Calculations on Sn6S2PoTe3 [C2/m] with DFT (PBEsol) yield a unit cell volume (24 atoms) of 691.8 Å³ and a volume per atom of 28.82 Å³.
Calculations on MgSi₂O₅ [Cmcm, orthorhombic] with SevenNet-l3i5+D3(BJ) (machine-learned potential) yield a unit cell volume (32 atoms) of 305.7 Å³.
With MACE-MPA-0+D3(BJ) (machine-learned potential), we obtain for sulvanite (Cu₃VS₄) a unit cell volume (Z = 1) of 150.8 Å³.
Calculations on Li3CuS2 [P3m1] with DFT (r2SCAN) yield a unit cell volume of 98.34 Å³, a number of formula units Z of 1 and a volume per atom of 16.39 Å³.
Calculations on Rb₃TlAs₂ [Ibam, orthorhombic] with r2SCAN+rVV10 yield a unit cell volume of 884.6 Å³, a number of atoms in the cell of 24 and a volume per atom of 36.86 Å³.
Calculations on MoPAs [C2/m] with r2SCAN+SOC yield a unit cell volume (12 atoms) of 188.7 Å³ and a volume per atom of 15.72 Å³.
With r2SCAN+rVV10, we obtain for CoCu₃Al₄ [P4/mmm, tetragonal] a unit cell volume of 99.56 Å³ and a number of formula units Z of 1.
With DFT (PBE), we obtain for Pb₂AsTaO₆ [Fm3̄m, cubic] a unit cell volume (40 atoms) of 563.7 Å³.
Calculations on potassium hexafluoroarsenate [R3̄, rhombohedral] with PET-MAD-S 1.6+D3(BJ) (machine-learned potential) yield a unit cell volume (hexagonal axes, Z = 3) of 321.0 Å³ and a volume per atom of 13.38 Å³.
Calculations on GeSi5 [P3m1] with PET-MAD-S 1.6 (machine-learned potential) yield a unit cell volume of 123.3 Å³ and a number of formula units Z of 1.
Calculations on W₂AlNi [Pmm2, orthorhombic] with optB88-vdW yield a unit cell volume (Z = 1) of 58.53 Å³.
Calculations on Ag₄Cu₃Pd₃ [Cmmm, orthorhombic] with SevenNet-0 (machine-learned potential) yield a unit cell volume of 307.4 Å³ and a number of formula units Z of 2.
Calculations on Ir8Co [I4/mmm] with PET-OMat-S (machine-learned potential) yield a unit cell volume of 254.2 Å³ and a number of formula units Z of 2.
With hybrid DFT (HSE06), we obtain for ScRhPtAu [Pmmm, orthorhombic] a unit cell volume (4 atoms) of 63.70 Å³ and a volume per atom of 15.93 Å³.
With PET-OMat-S (machine-learned potential), we obtain for HfPdMn [I4mm, tetragonal] a unit cell volume (Z = 2) of 100.1 Å³.
With DFT-LDA, we obtain for Cu₆InSn [P6̄m2, hexagonal] a unit cell volume (8 atoms) of 106.5 Å³.
With PET-OMat-S (machine-learned potential), we obtain for CrIr₃ [Pm3̄m, cubic] a unit cell volume of 55.65 Å³, a number of formula units Z of 1 and a volume per atom of 13.91 Å³.
With r2SCAN+D4, we obtain for KZn2AlO4 [I-42m] a unit cell volume (Z = 2) of 196.6 Å³.
Calculations on stannite Cu2ZnSiTe4 [I-42m] with hybrid DFT (HSE06) yield a unit cell volume (Z = 2) of 430.1 Å³.
Calculations on K₂CdCl₂Br₂ [I4/mmm, tetragonal] with vdW-DF-cx yield a unit cell volume (14 atoms) of 442.7 Å³.
With DFT (r2SCAN), we obtain for Sc6Co2Si [P-62m] a unit cell volume of 176.1 Å³, a number of formula units Z of 1 and a volume per atom of 19.57 Å³.
Calculations on ZrSi₃O₈ [P4̄m2, tetragonal] with SevenNet-0 (machine-learned potential) yield a unit cell volume (12 atoms) of 244.7 Å³.
With DFT (PBEsol), we obtain for TaPt2 [Cmcm] a unit cell volume of 190.2 Å³ and a number of formula units Z of 4.
With DFT (r2SCAN), we obtain for NdNiBN [P4/nmm, tetragonal] a unit cell volume (Z = 2) of 99.12 Å³.